DFT results

| Crystal | Symmetry | Case | Functional | Remark | Result |
|---|---|---|---|---|---|
| RuSbAs | Pmn21 | - | r2SCAN meta-GGA | signs depend on the cell's orientation | r13^ion -0.46 pm/V; r33^ion -0.44 pm/V; r51^ion 0.09 pm/V; r23^ion -0.61 pm/V; r42^ion -0.12 pm/V |
| Ag2 Sc2 Y1 | P4/mbm | - | r2SCAN meta-GGA | - | distance between nearest silver atoms 2.93 Å; dNN(Sc–Ag) 2.95 Å; dNN(Y–Ag) 3.16 Å |
| BaSrMgSn | F-43m | - | r2SCAN meta-GGA | - | heat of formation -0.5 eV/atom |
| Li1 O5 Pu1 Sr1 | C2/c | - | r2SCAN meta-GGA | - | mh at 15° to [100] 1.9 m₀; b-axis hole mass mh,b 2.8 m₀; hole effective mass at 15° from the normal to the ab plane 11 m₀ |
| Ag4 La5 Y1(101) surface | P4/mmm | 11.0 Å slab | r2SCAN meta-GGA | - | mean density of states in a window of roughly ±0.2 eV centred on EF 1.114 states/eV per atom |
| Sc1 Te3 Y1 | P2_1/m | - | PET-OMAD-S (machine-learned potential) | - | Voigt–Reuss–Hill shear modulus 17.59 GPa; polycrystalline Young's modulus (Hill) 43.96 GPa; Poisson's ratio (Hill) 0.249; longitudinal wave speed cL in a polycrystal 3.098 km/s; polycrystalline transverse sound velocity 1.790 km/s; Debye temperature ΘD from the average sound velocity 187.8 K |
| In2AlGa3Sb6 | P1 | - | DFT (PBEsol) | - | cell volume per atom 31 Å³/atom |
| O4 Sm1 Ta1 | P2/c | T = 600 K | r2SCAN meta-GGA | - | κL along a in a single 100 nm grain 3.3 W/(m K); phonon thermal conductivity in the b direction inside one 100 nm grain 2.5 W/(m K); c-axis lattice thermal conductivity of a single 100 nm grain 3.3 W/(m K) |
| Ba4Si2N4Br2ICl | P1 | - | DFT-LDA | - | CBM effective mass 0.41 m₀ |
| Cd3 Mg1 O4 | P-43m | uniaxial strain ∥ [110]: -1.5% | HSE06 hybrid DFT | - | frequency of the lowest Γ-point optical mode (negative values denote imaginary frequencies) 85.15 cm-1 |
| Hf1 Ru6 Sn1 | P4/mmm | - | PET-OMat-S (machine-learned potential) | - | heat of formation 0.0 eV/atom |
| Cd2 Hg1 Sb4 Zn1 | P2_1 | temperature: 600, bands: hse06, carriers: holes, doping: 19 | r²SCAN's bands fitted to HSE06's (with spin-orbit coupling) | - | bandgap of the input band structure (HSE06 with SOC) 0.33 eV |